Calculated properties

AgBiTe2 (R-3m) | r2SCAN+rVV10 | E_hull 13 meV atom⁻¹ | atomization energy per atom 2.87 eV atom⁻¹ | electronic DOS g(E_F) 0.04 per eV per atom | band value of the electronic specific heat coefficient 0.32 mJ/(mol K²) | crystallographic density D_x 8.18 g cm⁻³ | DFT+SOC formation energy -0.138 eV atom⁻¹ [measured: AgBiTe2 (room-temperature phase, hexagonal): density 8.3 g/cm³ (298 K, not thermodynamically stable, X-ray)]
Ca2MgNi4P3 (P-4m2) | r2SCAN | E_hull 98 meV atom⁻¹ | atomization energy per atom 4.23 eV atom⁻¹ | electronic DOS g(E_F) 0.53 per eV per atom | band value of the electronic specific heat coefficient 12.4 mJ/(mol K²) | crystallographic density D_x 4.84 g cm⁻³
Cr1 Cu4 Li3 O8 (C2/m) | r2SCAN+U | E_hull 59 meV atom⁻¹ | electronic DOS g(E_F) 0.31 per eV per atom | band value of the electronic specific heat coefficient 11.5 mJ/(mol K²) | crystallographic density D_x 5.17 g cm⁻³
Sr2RhPd3In4 (P-4m2) | r2SCAN | E_hull 31 meV atom⁻¹ | atomization energy per atom 3.74 eV atom⁻¹ | electronic DOS g(E_F) 0.50 per eV per atom | band value of the electronic specific heat coefficient 11.7 mJ/(mol K²) | crystallographic density D_x 7.59 g cm⁻³
Ca1 Cu4 Pd1 (F-43m) | r2SCAN | E_hull 44 meV atom⁻¹ | atomization energy per atom 3.83 eV atom⁻¹ | electronic DOS g(E_F) 0.26 per eV per atom | band value of the electronic specific heat coefficient 3.66 mJ/(mol K²) | crystallographic density D_x 7.70 g cm⁻³
Ir2 Pd1 Y4 (R-3m) | r2SCAN | E_hull 0.0 meV atom⁻¹ | atomization energy per atom 5.85 eV atom⁻¹ | electronic DOS g(E_F) 0.47 per eV per atom | band value of the electronic specific heat coefficient 7.77 mJ/(mol K²) | crystallographic density D_x 8.81 g cm⁻³ | DFT+SOC formation energy -0.861 eV atom⁻¹
MnNiAl2 (P4/mmm) | r2SCAN | E_hull 9 meV atom⁻¹ | atomization energy per atom 4.26 eV atom⁻¹ | electronic DOS g(E_F) 0.46 per eV per atom | band value of the electronic specific heat coefficient 4.32 mJ/(mol K²) | crystallographic density D_x 5.48 g cm⁻³
BaCo6As4 (I4/mmm) | r2SCAN | E_hull 100 meV atom⁻¹ | atomization energy per atom 4.07 eV atom⁻¹ | electronic DOS g(E_F) 0.43 per eV per atom | band value of the electronic specific heat coefficient 11.2 mJ/(mol K²) | crystallographic density D_x 7.67 g cm⁻³